With r2SCAN, we obtain for Ni4RhCu7 [P-1] a net magnetization of 0.00 μ_B/atom.
Calculations on Fe4SnC2Se [P-6m2] with LAK yield a net magnetization of 1.00 μ_B/atom.